Simulation summary

r2SCAN+rVV10 gives KHgAs (P6_3/mmc, no. 194) a Vzz at the K nucleus of -0.33 ×10²¹ V/m², an electric field gradient asymmetry η at the potassium nucleus of 0.00, a modulus of the potassium nuclear quadrupole coupling e²Qq/h of 0.485 MHz, a highest nuclear quadrupole resonance frequency of potassium of 0.242 MHz, a Vzz at the As nucleus of -21.5 ×10²¹ V/m² and an electric field gradient asymmetry η at the arsenic nucleus of 0.00.

r2SCAN+U predicts that AlVSbO6 (P4_2nm, no. 102) has an rms vibrational amplitude of oxygen in the c direction at 298 K of 0.058 Å and an rms vibrational amplitude of oxygen in a direction perpendicular to c at 298 K of 0.067 Å.

r2SCAN shifted to the HSE06 gap predicts that K3ScMo3O12 (Pca21) has a real part of the refractive index for E ∥ a at 589 nm of 1.82, a refractive index along the b axis at 589 nm of 1.83 and a refractive index at 589 nm for light polarized along c of 1.81.

r2SCAN+rVV10 with HSE06 band edges predicts that TiAl(101)/fluorite-structured CaF2(110) has an n-type Schottky barrier of 2.76 eV.

rVV10 gives SiGeS2Se2 (C2/m, no. 12) an a-axis lattice constant of 6.059 Å, a unit-cell edge length b of 3.487 Å, a lattice parameter c of 12.11 Å, a ρ_calc of 4.191 g cm⁻³, an average nearest-neighbor distance of 2.481 Å and an average distance d_avg from Si to the 6 nearest atoms of 2.398 Å.

a learned potential predicts that a-Si0.52La0.43Ti0.05O0.93N0.57 has a volumetric mass density of 4.651 g cm⁻³, a number density (ρN) of 70.303 atoms/nm³ and a mean coordination of the cations of 5.413.

PBEsol gives AgCo7 (P4/mmm, no. 123) (remark: doubtful: two programs disagree under PBEsol) a mean density of states in a window of roughly ±0.2 eV centred on EF of 1.139 states/eV per atom and a spin polarisation near the Fermi level of -73.15 %.

r2SCAN gives YZrFe4 (F-43m, no. 216) an average QTAIM atomic volume of Y of 14.3 Å^3, an average QTAIM atomic volume of Zr of 15.8 Å^3 and an average QTAIM atomic volume of Fe of 16.1 Å^3.

a dielectric-dependent hybrid+SOC gives KNbO3/PbHfO3 on PbHfO3(001) a VBO (KNbO3 − PbHfO3) of -0.469 eV, a calculated Eg(KNbO3) of 2.670 eV and a calculated Eg(PbHfO3) of 3.484 eV.

PBEsol predicts that SnGe9Si2 (P3m1, no. 156) (remark: without LO-TO splitting) has a highest optical phonon frequency at Γ of 375 cm-1.

r2SCAN predicts that the (010) surface of SmTiO3Cl (C2/m) (ending in SmTiO3Cl over SmTiO3Cl) has an outward shift δz of outer Cl atoms with respect to mid-slab of 0.20 Å, an outward shift δz of outer Sm atoms with respect to mid-slab of -0.07 Å and an outward shift δz of outer Ti atoms with respect to mid-slab of -0.22 Å.

PBEsol gives the (100) surface of Ga4AlN3P2 (C2) (7.7 Å film) (remark: doubtful: the cells may differ in a second way, such as a distortion that only some of them made, so their differences needn't come from the stated change) a γ_surf of 1.73 J m-2.

r2SCAN+SOC gives Ta2NbCN2 (Pm) a formation energy from the elements of -1.02 eV atom⁻¹.

r2SCAN gives Gd2O2(SeO4) (C2/c, no. 15) a mean atomic volume of 12.8 Å3/atom.

r2SCAN gives LaRuIrP2 (P4/nmm, no. 129) a σ_abs/V for a small spherical nanoparticle in water at λ = 400–700 nm of 13 μm²/μm³ and a σ_abs/V for a small spherical nanoparticle in water at λ = 700–1350 nm of 6.6 μm²/μm³.

PET-MAD-S 1.6 (machine-learned potential) predicts that AuCu2GaTe4 (Amm2, no. 38) has an energy relative to the ordered I-42m structure of -1.988 meV per atom.